First-principles data

Task: estimate the r2SCAN+rVV10 result for Bi<sub>2</sub>In<sub>5</sub> (C2/m, #12).
Answer: product of resistivity and electron mean free path along the least favourable axis 18.4 ×10⁻¹⁶ Ω m²

Task: estimate the r2SCAN+SOC result for holes in SrYAgSe3 (Cmcm).
Answer: 300 K Seebeck coefficient when doped to 1e+18 carriers per cubic centimeter 449 μV K⁻¹, 300 K Seebeck coefficient when doped to 1e+19 carriers per cubic centimeter 261 μV K⁻¹, 300 K Seebeck coefficient when doped to 1e+20 carriers per cubic centimeter 124 μV K⁻¹ and 300 K Seebeck coefficient when doped to 1e+21 carriers per cubic centimeter 39 μV K⁻¹

Task: estimate the r²SCAN result for Pt<sub>4</sub>Rh<sub>2</sub>Ta (C2/m, #12).
Answer: tantalum 5d occupation number per atom 3.7, DOS-weighted average of E − E<sub>F</sub> over occupied Ta 5d states -3.54 eV, rhodium 4d occupation number per atom 8.2, DOS-weighted average of E − E<sub>F</sub> over occupied Rh 4d states -2.80 eV, platinum 5d occupation number per atom 8.9 and DOS-weighted average of E − E<sub>F</sub> over occupied Pt 5d states -3.69 eV

Q: What does r²SCAN give for Sc2ZrFe4Ge4 (Immm)?
A: The volume per atom is 16 Å³ per atom.